DFT results

We ran r2SCAN on Y2GeAs (space group Cmcm) and found that its conventional cell volume (16 atoms) is 382.2 Å³.
We ran r2SCAN on triclinic O<sub>6</sub>SSr<sub>3</sub> (space group P-1) and found that its conventional cell volume (Z = 8) is 1318 Å³.
We ran PBEsol on cubic perovskite BaO<sub>3</sub>Zr and found that its conventional cell volume (5 atoms) is 73.05 Å³.
We ran PET-OMat-S (machine-learned potential) on rhombohedral AgI<sub>6</sub>LiPb<sub>2</sub> (space group R3) and found that its conventional cell volume (hexagonal axes) is 1170 Å³ and its number of formula units Z is 3.
We ran r2SCAN on Ni2AuSn2 (space group P3m1) and found that its conventional cell volume (Z = 1) is 84.55 Å³.
When monoclinic Pb<sub>4</sub>S<sub>3</sub>Se<sub>2</sub>Sn (space group Cm) is calculated with PBEsol, the conventional cell volume (Z = 2) is 527.2 Å³.
We ran LDA on orthorhombic AlIrO<sub>6</sub>Sb<sub>2</sub> (space group Pmm2) and found that its conventional cell volume is 114.9 Å³, its number of formula units Z is 1 and its volume per atom is 11.49 Å³.
We ran r2SCAN on orthorhombic MgMn<sub>2</sub>Se<sub>2</sub>Te (space group Imm2) (remark: not the ground state) and found that its conventional cell volume is 336.4 Å³ and its number of formula units Z is 2.
When trigonal Mg<sub>3</sub>S<sub>7</sub>SeZn<sub>5</sub> (space group P3m1) is calculated with PET-OMat-S (machine-learned potential), the conventional cell volume (16 atoms) is 347.2 Å³ and the volume per atom is 21.70 Å³.
When cubic Mo<sub>3</sub>W (space group Fm-3m) is calculated with r2SCAN, the conventional cell volume (16 atoms) is 251.4 Å³ and the volume per atom is 15.71 Å³.
We ran SevenNet-l3i5 (machine-learned potential) on tetragonal As<sub>2</sub>BaCoMn (space group I-4m2) and found that its conventional cell volume is 206.2 Å³, its number of atoms in the cell is 10 and its volume per atom is 20.62 Å³.
We ran r2SCAN on cubic CdNdNi<sub>4</sub> (space group F-43m) and found that its conventional cell volume is 352.6 Å³ and its number of atoms in the cell is 24.
We ran r2SCAN on rhombohedral Ca<sub>4</sub>Pb<sub>2</sub>Zn (space group R-3m) and found that its conventional cell volume (hexagonal axes) is 659.0 Å³ and its number of formula units Z is 3.
We ran r2SCAN+D4 on orthorhombic Ge<sub>3</sub>NiY (space group Cmmm) and found that its conventional cell volume (Z = 4) is 353.8 Å³ and its volume per atom is 17.69 Å³.
When Ga2SiTe (space group I-42d) is calculated with r2SCAN+rVV10, the conventional cell volume is 408.5 Å³ and the number of formula units Z is 4.
We ran r2SCAN on orthorhombic Cs<sub>2</sub>O<sub>4</sub>TlV (space group Imm2) and found that its conventional cell volume is 363.4 Å³, its number of formula units Z is 2 and its volume per atom is 22.71 Å³.
We ran HSE06 on BaYCuMnO5 (space group P4/nmm) and found that its conventional cell volume (Z = 2) is 227.5 Å³.
We ran r2SCANh on triclinic Ge<sub>7</sub>O<sub>32</sub>Sr<sub>16</sub>V (space group P1) and found that its conventional cell volume is 831.6 Å³ and its number of atoms in the cell is 56.
We ran PBEsol on cubic Cs<sub>2</sub>F<sub>6</sub>Ge (space group Fm-3m) and found that its conventional cell volume is 716.0 Å³ and its number of atoms in the cell is 36.
We ran PBE on tetragonal Cs<sub>3</sub>NbO<sub>8</sub> (space group I-42m) and found that its conventional cell volume is 482.0 Å³ and its number of formula units Z is 2.
When CaSm (space group R-3m) is calculated with MACE-MPA-0 (machine-learned potential), the conventional cell volume (hexagonal axes, Z = 3) is 219.5 Å³.
When epsilon-TiH2 (space group I4/mmm) is calculated with PBEsol, the conventional cell volume is 41.75 Å³ and the number of atoms in the cell is 6.
We ran r2SCAN on tetragonal Ca<sub>3</sub>Pd<sub>4</sub>Y (space group P4/mmm) and found that its conventional cell volume is 172.9 Å³, its number of atoms in the cell is 8 and its volume per atom is 21.61 Å³.
When tetragonal GaInN<sub>2</sub> (space group P-4m2) is calculated with PBE, the conventional cell volume is 55.25 Å³ and the number of formula units Z is 1.
When orthorhombic Ir<sub>3</sub>La<sub>5</sub>Ni<sub>2</sub> (space group Immm) is calculated with PBEsol, the conventional cell volume (Z = 2) is 468.2 Å³.
When orthorhombic In<sub>2</sub>MgSn<sub>2</sub>Zn (space group Ibam) is calculated with PBEsol, the conventional cell volume is 578.2 Å³ and the number of formula units Z is 4.
When orthorhombic HgMgTe<sub>2</sub> (space group Pmn2<sub>1</sub>) is calculated with PBEsol, the conventional cell volume is 271.9 Å³ and the number of atoms in the cell is 8.
We ran HSE06+D3(BJ) on monoclinic SSe<sub>2</sub>Si<sub>2</sub>Te (space group Cm) and found that its conventional cell volume is 329.6 Å³, its number of formula units Z is 2 and its volume per atom is 27.46 Å³.
When ZnBi2SiO6 (space group R3) is calculated with MACE-MPA-0 (machine-learned potential), the conventional cell volume (hexagonal axes, Z = 3) is 359.6 Å³ and the volume per atom is 11.99 Å³.
When Ba3In2WO9 (space group P-3m1) is calculated with PET-OMat-S+D3(BJ) (machine-learned potential), the conventional cell volume is 222.0 Å³ and the number of formula units Z is 1.
We ran PET-OMat-S (machine-learned potential) on Mn2Ag2AsS6 (space group C2/m) (remark: not the ground state) and found that its conventional cell volume (22 atoms) is 454.2 Å³.
We ran PBEsol on rhombohedral InNSn<sub>2</sub> (space group R3m) and found that its conventional cell volume (hexagonal axes, Z = 3) is 244.4 Å³.